Simulation summary

HSE06+D3 run on Li2Sn2Te3 (R-3m) finished: computed smallest direct gap = 0.87 eV, D_calc = 5.64 g/cm^3, energy relative to competing phases = 47 meV per atom
r2SCAN run on Cu1 Mn2 Zr3 (P4/mmm) finished: unscreened Drude plasma frequency ħω_p = 4.54 eV, lowest bare plasma energy over all polarisations = 3.59 eV, position of the lowest plasmon resonance = 15.51 eV, plasmonic FOM (−Re ε/Im ε) at 633 nm = 0.18, solar absorptance at zero transmittance = 41 %, VLT (10 nm film) = 32 %
r2SCAN shifted to the HSE06 gap run on Ba2 N3 Ta1 (Cmcm) finished: refractive index at 589 nm for light polarized along a = 2.56, refractive index along the b axis at 589 nm = 2.50, c-axis refractive index at 589 nm = 2.43
r2SCAN run on Hf1 O6 Ru1 Sr2 (I4/m) finished: magnetic moment per atom = 0.20 μB per atom
r2SCAN+U shifted to the HSE06 gap run on Li5Ni4AlO10 (P1) finished: zero-frequency electronic refractive index = 2.29, electronic contribution to the dielectric constant = 5.23, refractive index at 589 nm = 2.53, zero-frequency electronic birefringence Δn(0) = 0.377, birefringence at a wavelength of 589 nm = 0.494, photon energy at which the direct absorption coefficient reaches 1 μm⁻¹ = 2.48 eV
HSE06 run on Nb (Cccm) finished: computed energy band gap = 0.00 eV [observed: Nb (phase not stated): band gap = 0 eV (a metal, no gap)]
r2SCAN+U run on double perovskite La₂NiPtO₆ finished: density of states effective mass for electrons = 5.4 mₑ, effective density of states in the conduction band at 300 K = 3.1e+20 cm⁻³, energy offset of the next same-spin conduction band = 0.00 eV, valence-band hole effective mass = 2.6 mₑ, DOS effective mass m*_DOS (holes) = 4.0 mₑ, 300 K effective density of valence-band states NV = 2e+20 cm⁻³
r2SCAN run on Cd4Sb2S (I4/mmm) finished: D_calc = 6.190 g/cm^3, mean nearest-neighbor separation = 2.624 Å, cell parameter a = 5.264 Å, length of lattice vector c = 14.04 Å, mean Cd-site bond distance (CN = 2) = 2.633 Å